Simulation summary

Formula, Space group, System, Method, Remark, Result
Sc-Co-Pd-Zn compound Sc4CoPd2Zn, R-3m, "neutral V_{Pd}, calculated in a cell of 32 atoms", HSE06 hybrid DFT, -, mean density of states in a window of roughly ±0.4 eV centred on E_F 0.455 states/eV per atom
Mn2GeS4, Pnma, -, r2SCAN+DMFT at 600 K, -, magnetic-ion contribution to the states at the poorer edge of the DMFT gap (0 if there is no gap or a wide band sets it) 9 %
BiIn3Te4 (bismuth indium telluride), Immm, -, r2SCAN+rVV10, -, DOS at E_F 0.59 per eV per atom
GdGaGe2O7, P21/c, -, HSE06 hybrid DFT, -, theoretical smallest valence-to-conduction band separation at the same k-point 5.10 eV
zinc tetracyanonickelate(II), P42/mcm, -, r2SCAN meta-GGA, -, mean Bader atomic volume of zinc 11.7 Å^3; mean Bader atomic volume of nickel 14.5 Å^3; mean Bader atomic volume of carbon 12.5 Å^3; mean Bader atomic volume of nitrogen 22.6 Å^3
RbScO2 (rubidium scandium oxide), R-3m, valence-band holes, HSE06 + SOC, -, "Seebeck coefficient (1e+18 cm⁻³ doping, 300 K) 760 μV/K; Seebeck coefficient (1e+19 cm⁻³ doping, 300 K) 562 μV/K; Seebeck coefficient (1e+20 cm⁻³ doping, 300 K) 366 μV/K; Seebeck coefficient (1e+21 cm⁻³ doping, 300 K) 184 μV/K"
LiTlPb2Cl6, R3, -, r2SCAN shifted to the HSE06 gap + SOC, -, long-wavelength limit of the optical refractive index n_∞ 2.03; optical permittivity ε_opt 4.13; RI at 589 nm 2.13; Δn (long-wavelength limit) 0.027; birefringence (λ = 589 nm) 0.028; V-number 14
Fm-3m Rh(111) on R-3m Sr3P2O8(0001), -, -, r2SCAN+rVV10, -, minimum atom–atom distance between film and substrate 2.77 Å; interface dipole potential 2.65 eV
Sr2CrVO6 (strontium chromium vanadium oxide), Fm-3m, -, r2SCAN+U, -, E_hull 50 meV/atom; mass density 5.49 g/cm^3
Te2O3F2, P-1, valence-band holes, HSE06 + SOC, -, "Seebeck coefficient (1e+18 cm⁻³ doping, 300 K) 687 μV/K; Seebeck coefficient (1e+19 cm⁻³ doping, 300 K) 490 μV/K; Seebeck coefficient (1e+20 cm⁻³ doping, 300 K) 296 μV/K; Seebeck coefficient (1e+21 cm⁻³ doping, 300 K) 120 μV/K"
Hf-Zr compound Hf3Zr4, P63/m, -, r2SCAN meta-GGA, -, cell volume per atom 23.0 Å³/atom
Y4Pd2InGe4, C2/m, -, r2SCAN meta-GGA, -, mean Bader charge on yttrium atoms 1.64 e; mean Bader charge on palladium atoms -0.84 e; mean Bader charge on indium atoms -0.48 e; mean Bader charge on germanium atoms -1.10 e
Cd4SnSe5, R-3m, -, DFT-LDA, -, cell volume per atom 22.6 Å³/atom
K2Ba2US6 (potassium barium uranium sulfide), C2/m, -, r2SCAN+rVV10, -, formation enthalpy -1.81 eV/atom
MgAgSb, I-4c2, "Ag on Mg's site, in the growth that favours it most", r2SCAN with HSE06 band edges, -, formation energy with the Fermi level at midgap 0.21 eV
Ba-Mg-In-Al compound BaMgInAl2, Imm2, "(001) facet, top layer Ba, then Al", r2SCAN meta-GGA, -, workfunction 2.02 eV
TlTbTe2, R-3m, electrons, r2SCAN + SOC, "The undoped crystal's own electrons and holes change the coefficient by 10 μV/K or more up to 10¹⁸ per cm³ at 600 K and up to 10¹⁹ at 900 K, and the second set's often at heavier doping and lower temperature too. Those values hang on the gap, and on giving electrons and holes the same relaxation time. r2SCAN usually makes a gap too narrow. In the DFT code and without spin-orbit coupling, HSE06 gives these bands a gap of 0.94 eV", "Seebeck coefficient (1e+18 cm⁻³ doping, 900 K) -36 μV/K; Seebeck coefficient (1e+19 cm⁻³ doping, 900 K) -474 μV/K; Seebeck coefficient (1e+20 cm⁻³ doping, 900 K) -329 μV/K; Seebeck coefficient (1e+21 cm⁻³ doping, 900 K) -136 μV/K"
Ba-Mg-Au compound Ba4MgAu, P-1, -, r2SCAN meta-GGA, -, cell volume per atom 46.5 Å³/atom
lithium hexahydridoplatinate(IV), Fm-3m, valence-band holes, r2SCAN + SOC, -, "Seebeck coefficient (1e+18 cm⁻³ doping, 600 K) 794 μV/K; Seebeck coefficient (1e+19 cm⁻³ doping, 600 K) 596 μV/K; Seebeck coefficient (1e+20 cm⁻³ doping, 600 K) 398 μV/K; Seebeck coefficient (1e+21 cm⁻³ doping, 600 K) 204 μV/K"
C10H10MnN8O6, P-1, -, r2SCAN+rVV10, -, vibrational Helmholtz free energy at 50 K 186 meV/atom; vibrational Helmholtz free energy at 100 K 185 meV/atom; vibrational Helmholtz free energy at 200 K 179 meV/atom; vibrational Helmholtz free energy at 298 K 170 meV/atom; vibrational Helmholtz free energy at 600 K 121 meV/atom; vibrational Helmholtz free energy at 1000 K 16 meV/atom
CoRh2InB (cobalt rhodium indium boride), P4/mmm, -, r2SCAN meta-GGA, -, ε_2^inter(3 eV) 11; ε_2^inter(5 eV) 7.8
amorphous B42N36Si22 at 2.821 g/cm³, -, -, r2SCAN+rVV10, a learned potential made the glass, harmonic heat capacity at 500 K 1.16 J g⁻¹ K⁻¹; harmonic heat capacity at 600 K 1.26 J g⁻¹ K⁻¹
Rb2WCl6 (rubidium tungsten chloride), C2/m, -, r2SCAN+U+rVV10, -, square root of the a-axis mean-square displacement of Cl at 298 K 0.185 Å; rms displacement of Cl along the b axis at 298 K 0.170 Å; root-mean-square displacement of chlorine along the c axis at 298 K 0.176 Å
AgZn2AlTe4 (silver zinc aluminum telluride), I-42m, "(001) facet, top layer a half-occupied layer of Zn, then 2 Te, from the bulk band edges", HSE06 hybrid DFT, -, surface ionization energy 5.48 eV